Calculated properties

In3S4 in C2/m by rVV10 -> unit-cell volume 338.4 Å³, number of atoms in the cell 14
CdPb3S3Se in No. 160 by HSE06 -> unit-cell volume (hexagonal axes) 612.7 Å³, number of atoms in the cell 24
In2Al2NAs3 in No. 6 by PET-OMat-S (machine-learned potential) -> unit-cell volume 175.5 Å³, number of atoms in the cell 8
AgZnF3 in No. 167 by HSE06 -> unit-cell volume (hexagonal axes) 384.6 Å³, number of atoms in the cell 30
Sc3Rh2PdGa3 in No. 189 by r²SCAN -> unit-cell volume (9 atoms) 151.7 Å³
C15H17BrO3S in P-1 by r²SCAN+rVV10 -> unit-cell volume (Z = 2) 698.6 Å³, volume per atom 9.440 Å³
Tl2Ag2SeS in No. 99 by MACE-MPA-0 (machine-learned potential) -> unit-cell volume 153.4 Å³, number of formula units Z 1, volume per atom 25.57 Å³
Ti3NbPd8 in No. 71 by r²SCAN -> unit-cell volume 369.7 Å³, number of atoms in the cell 24, volume per atom 15.41 Å³